Formula; Space group; System; Method; Volume [Å^3/atom]
CuNaC₂; #123; -1% biaxial strain in the (110) plane; vdW-DF-cx; 16.9